Computed values

At the DFT-r2SCAN level, Ca6PdAg5 in Cmmm shows a plasma energy ħω_p of 5.68 eV, a v_F,rms of 6.38 ×10⁵ m/s, a product of electrical resistivity ρ and carrier mean free path λ of 11.0 ×10⁻¹⁶ Ω m², a lowest Drude plasma frequency of 5.60 eV, a ħω_p (max) of 5.75 eV and a figure of merit ρλ along the optimal transport axis of 10.8 ×10⁻¹⁶ Ω m².

At the DFT-r2SCAN level, VMoP2 in #164 shows a plasma energy ħω_p of 4.06 eV, a v_F,rms of 4.40 ×10⁵ m/s, a product of electrical resistivity ρ and carrier mean free path λ of 14.7 ×10⁻¹⁶ Ω m², a lowest Drude plasma frequency of 3.64 eV, a ħω_p (max) of 4.79 eV and a figure of merit ρλ along the optimal transport axis of 10.6 ×10⁻¹⁶ Ω m².

At the DFT-r2SCAN level, Pd8Bi2Sb in C2/m shows a plasma energy ħω_p of 4.31 eV, a v_F,rms of 5.46 ×10⁵ m/s, a product of electrical resistivity ρ and carrier mean free path λ of 15.6 ×10⁻¹⁶ Ω m², a lowest Drude plasma frequency of 3.53 eV, a ħω_p (max) of 5.04 eV and a figure of merit ρλ along the optimal transport axis of 12.3 ×10⁻¹⁶ Ω m².

At the DFT-r2SCAN level, Ta6ReTc in #139 shows a plasma energy ħω_p of 6.30 eV, a v_F,rms of 6.71 ×10⁵ m/s, a product of electrical resistivity ρ and carrier mean free path λ of 8.85 ×10⁻¹⁶ Ω m², a lowest Drude plasma frequency of 5.20 eV, a ħω_p (max) of 6.78 eV and a figure of merit ρλ along the optimal transport axis of 7.73 ×10⁻¹⁶ Ω m².

At the DFT-r2SCAN level, LaScNiP2 in P63mc shows a plasma energy ħω_p of 0.26 eV, a v_F,rms of 1.70 ×10⁵ m/s, a lowest Drude plasma frequency of 0.23 eV and a ħω_p (max) of 0.27 eV.

According to DFT-r2SCAN, Y3Ag in #62 has a plasma energy ħω_p of 1.22 eV, a v_F,rms of 1.73 ×10⁵ m/s, a product of electrical resistivity ρ and carrier mean free path λ of 61.1 ×10⁻¹⁶ Ω m², a lowest Drude plasma frequency of 1.20 eV, a ħω_p (max) of 1.26 eV and a figure of merit ρλ along the optimal transport axis of 56.7 ×10⁻¹⁶ Ω m².

At the DFT-r2SCAN level, Ir2NiGa in #225 shows a plasma energy ħω_p of 5.22 eV, a v_F,rms of 4.26 ×10⁵ m/s, a product of electrical resistivity ρ and carrier mean free path λ of 10.1 ×10⁻¹⁶ Ω m² and a spin polarisation of the current of 51 %.

According to r²SCAN+rVV10, MnZrSe4 in #12 has a plasma energy ħω_p of 1.70 eV, a v_F,rms of 3.44 ×10⁵ m/s, a product of electrical resistivity ρ and carrier mean free path λ of 60.9 ×10⁻¹⁶ Ω m², a lowest Drude plasma frequency of 1.32 eV, a ħω_p (max) of 1.88 eV and a figure of merit ρλ along the optimal transport axis of 51.3 ×10⁻¹⁶ Ω m².